We ran r2SCAN meta-GGA on Ca3 Rh4 Sn12 Ti1 (space group P42/mcm, #132) and found that its unit cell volume (80 atoms) is 1850 Å³.
When Ti (space group Im-3m) is calculated with DFT (PBEsol), the unit cell volume is 32.95 Å³, the number of atoms in the cell is 2 and the volume per atom is 16.47 Å³.
We ran HSE06 hybrid DFT on YCuO2 (space group C2/m) and found that its unit cell volume is 122.6 Å³ and its number of atoms in the cell is 8.
We ran DFT (PBE) on TiMnIr2 (space group Fm-3m) and found that its unit cell volume is 234.2 Å³, its number of atoms in the cell is 16 and its volume per atom is 14.64 Å³.
We ran r2SCAN meta-GGA on Co2O3 (cobalt(III) oxide) (space group Cmcm, #63) (remark: not the ground state) and found that its unit cell volume (20 atoms) is 170.0 Å³ and its volume per atom is 8.499 Å³.
We ran DFT (PBEsol) on Ge3 Li7 Zn5 (space group P-43m, #215) and found that its unit cell volume (15 atoms) is 217.9 Å³ and its volume per atom is 14.53 Å³.
We ran r2SCAN meta-GGA on Ti6Zn2C (space group P4/mmm) and found that its unit cell volume is 136.0 Å³ and its number of formula units Z is 1.
When B2 AlCo (space group Pm-3m, #221) is calculated with optB88-vdW, the unit cell volume is 23.00 Å³, the number of atoms in the cell is 2 and the volume per atom is 11.50 Å³.